First-principles data

tetragonal Cd₃Mg₂SeTe₄ (space group I4̄m2, #119) by PET-OMAD-S (machine-learned potential) => unit cell volume (20 atoms) 646.6 Å³
trigonal Ba₂Sr₂Ir₂O₉ (space group P3̄m1, #164) by DFT (PBEsol) => unit cell volume 232.9 Å³, number of formula units Z 1
tetragonal VCr₂Cu (space group P4/nmm, #129) by DFT (r2SCAN) => unit-cell volume 103.2 Å³, number of atoms in the cell 8
sulvanite-type copper niobium sulfide by r2SCAN+D3(BJ)-ATM => unit-cell volume 161.4 Å³, number of atoms in the cell 8
cubic gallium arsenide by DFT (PBE) => unit cell volume (Z = 4) 189.9 Å³
trigonal Si₄CH₃Br (space group P3, #143) by HSE06+D3 => conventional cell volume (Z = 1) 142.1 Å³
tetragonal Rb₂KNbO₄ (space group I4̄2m, #121) by DFT (r2SCAN) => conventional cell volume (16 atoms) 376.0 Å³
hexagonal AlGaO₃ (space group P6₃/mmc, #194) by MACE-MPA-0 (machine-learned potential) => unit-cell volume (Z = 2) 101.0 Å³, volume per atom 10.10 Å³
3R-tantalum carbosulfide (space group R3̄m, #166) by r2SCAN+D3 => conventional cell volume (hexagonal axes, 15 atoms) 237.2 Å³
rhombohedral ZnCd₃STe₃ (space group R3m, #160) by Stillinger-Weber (force field) => unit cell volume (hexagonal axes, 24 atoms) 720.8 Å³
tetragonal Ag₂CuAl₉ (space group P4/mmm, #123) by EAM (force field) => unit cell volume 195.8 Å³, number of formula units Z 1, volume per atom 16.32 Å³
trigonal Cs₂KPb₃Po(CO₃)₂F₃ (space group P3m1, #156) by DFT (r2SCAN) => volume of the unit cell (Z = 1) 380.9 Å³
monoclinic Mg₄ZnCdSe₆ (space group C2/m, #12) by DFT-LDA => cell volume V 474.3 Å³, number of atoms in the cell 24
tetragonal Ba₃Ca (space group P4/mmm, #123) by DFT (r2SCAN) => unit cell volume (4 atoms) 238.4 Å³
trigonal barium cobalt tantalate (space group P3̄m1, #164) by r2SCAN+U => volume of the conventional unit cell (15 atoms) 206.1 Å³
tetragonal Ti₄GaGe₃Sb₃Te (space group P4̄m2, #115) by DFT (r2SCAN) => unit-cell volume (24 atoms) 457.0 Å³